Calculated properties

We ran r2SCAN on Ba3TiNb4O15 (P4bm) and found that its energy above hull is 12 meV/atom, its cohesive energy is 6.61 eV/atom and its density is 5.60 g/cm³.

We ran r2SCAN+rVV10 on NaTlCaBr6 (P-31c) and found that its energy above hull is 16 meV/atom, its cohesive energy is 3.03 eV/atom, its density is 4.39 g/cm³ and its formation energy with spin-orbit coupling is -1.396 eV/atom.

When Rb2GeAs2 (Ibam) is calculated with r2SCAN+rVV10, the energy above hull is 0.0 meV/atom, the cohesive energy is 2.89 eV/atom and the density is 3.97 g/cm³.

When K2LaNb6Cl18 (R-3) is calculated with r2SCAN, the energy above hull is 12 meV/atom, the cohesive energy is 4.32 eV/atom and the density is 3.52 g/cm³.

We ran r2SCAN on TlTiF5 (Imma) and found that its energy above hull is 23 meV/atom, its cohesive energy is 4.82 eV/atom, its density is 4.78 g/cm³ and its formation energy with spin-orbit coupling is -3.191 eV/atom.

We ran r2SCAN+U on SnNbMoO6 (P42nm) and found that its energy above hull is 16 meV/atom, its density is 6.17 g/cm³ and its formation energy with spin-orbit coupling is -2.364 eV/atom.

When Ag2MnCr2S6 (C2/m) is calculated with r2SCAN, the energy above hull is 35 meV/atom, the cohesive energy is 3.79 eV/atom and the density is 4.18 g/cm³.

We ran r2SCAN+rVV10 on C10H8HgI2N2S2 (C2/c) and found that its energy above hull is 251 meV/atom, its cohesive energy is 4.61 eV/atom, its density is 2.92 g/cm³ and its formation energy with spin-orbit coupling is -0.007 eV/atom.

We ran r2SCAN+rVV10 on C12H30Cl2N2NiO6 (P-1) and found that its energy above hull is 157 meV/atom, its cohesive energy is 4.14 eV/atom and its density is 1.69 g/cm³.

We ran r2SCAN on CsAgSiO3 (C2/m) and found that its energy above hull is 85 meV/atom, its cohesive energy is 4.79 eV/atom and its density is 4.06 g/cm³.

We ran r2SCAN+rVV10 on C24H16Cl4Hg2N6 (P-1) and found that its energy above hull is 281 meV/atom, its cohesive energy is 5.01 eV/atom, its density is 2.57 g/cm³ and its formation energy with spin-orbit coupling is -0.046 eV/atom.

We ran r2SCAN on Ag2Cr2O7 (disilver dichromate) (P-1) and found that its energy above hull is 0.0 meV/atom, its cohesive energy is 4.34 eV/atom and its density is 4.91 g/cm³. Measurements on Ag2Cr2O7 (P-1) find a density of 4.77 g/cm³ (298 K).